HfZrCN [P4/mmm] / r²SCAN / unit cell volume (4 atoms): 49.20 Å³
Cs2Mg2Cl3I3 [Pm] / MACE-MPA-0 (machine-learned potential) / unit cell volume: 376.8 Å³ / number of atoms in the cell: 10 / volume per atom: 37.67 Å³
C8H8BrNS2 [P21] / rVV10 / unit cell volume (Z = 2): 476.7 Å³
YFeC [P4/nmm] / r2SCAN+rVV10 / volume of the conventional unit cell (Z = 2): 87.49 Å³
PbGe2Si5 [Pmm2] / r²SCAN / unit cell volume: 182.3 Å³ / number of atoms in the cell: 8 / volume per atom: 22.79 Å³
Ag2MoBr6 [R-3] / r2SCAN+rVV10 / conventional cell volume (hexagonal axes, 27 atoms): 727.9 Å³
gold cyanide [P6mm] / rev-vdW-DF2 / cell volume V: 50.94 Å³ / number of formula units Z: 1
Sc3Pd3Zn2 [P63/mcm] / r²SCAN / conventional cell volume (16 atoms): 280.5 Å³